Calculated properties

Formula & Space group & Functional & Remark & Result \\
\hline
RbAg2VCl8 & P-1 & r2SCAN+rVV10 & - & M$_{tot}$ per f.u. 0.00 μB \\
RuTiZrSr$_3$O$_9$ & Amm2 & r2SCAN & another spin order may be lower & total magnetic moment 2.00 μB per formula unit \\
Zr2Fe3Ni & R-3m & PBEsol & not the ground state & total magnetic moment 2.55 μB/formula unit \\
CuTa$_4$C & Pm & r2SCAN & - & net moment per formula unit 0.00 μB \\
HgCoC$_4$N$_4$Se$_3$S & P1 & PBEsol+SOC & another spin order may be lower & magnetic moment 3.00 μB per formula unit \\
Rb2Cd2O3 & C2/m & r2SCAN+rVV10 & - & total spin moment 0.00 μB/formula unit \\
GeS & Cmcm & r2SCAN+D4 & - & magnetic moment per formula unit 0.00 μB \\
Ir$_8$Mn & I4/mmm & r2SCAN & - & net moment 1.31 μB/formula unit \\